First-principles data

r²SCAN gives the (001) surface of Ni2Pt [P2/m] (slab: large) an adsorption energy of O by r2SCAN of 1.06 eV.